First-principles data

DFT-r2SCAN run on Y3PtZn3Si2 (P-62m) finished: conventional cell volume = 172.9 Å³, number of atoms in the cell = 9, volume per atom = 19.22 Å³
DFT-r2SCAN run on Cu3Ni (Imm2) finished: unit cell volume = 89.20 Å³, number of atoms in the cell = 8, volume per atom = 11.15 Å³
PET-OMAD-S (machine-learned potential) run on Sr4NaB3N6 (Im-3m) finished: unit cell volume = 420.1 Å³, number of formula units Z = 2
rSCAN run on SnPbSe3 (P4/mbm) finished: unit cell volume = 275.6 Å³, number of formula units Z = 2, volume per atom = 27.56 Å³
rMS-RPBEl run on MoN (P6_3/mmc) finished: unit cell volume = 80.18 Å³, number of atoms in the cell = 8
DFT-PBEsol run on TiCr2CoSe6 (R3) finished: unit cell volume (hexagonal axes, 30 atoms) = 543.9 Å³, volume per atom = 18.13 Å³
revPBE+D3 run on chalcopyrite-type ZnSiP2 finished: unit cell volume = 292.8 Å³, number of formula units Z = 4, volume per atom = 18.30 Å³
DFT-PBEsol run on Sn2ScTaO6 (P4/mmm) finished: unit cell volume = 131.3 Å³, number of formula units Z = 1